DFT results

1. In4Ga2As3Sb3 (Pm), neutral antisite gallium on the arsenic sublattice (site 2 of 3), 24-atom cell, μi = μi(pure element): OFR2 (remark: doubtful: it includes the strain energy of another functional's geometry) formation energy 1.3 eV
2. AlSnS2 (P3m1): r2SCAN+rVV10 absorption of a small sphere in water (400 to 700 nm) 25 μm²/μm³, absorption of a small sphere in water (700 to 1350 nm) 7.4 μm²/μm³
3. NaSr4B3N6 (Im-3m): r²SCAN calculated band gap 2.5 eV
4. Tl3FeCl5 (I422): r2SCAN+U+rVV10 sizes of spin moments (with spin-orbit coupling, Fe) 3.48 μB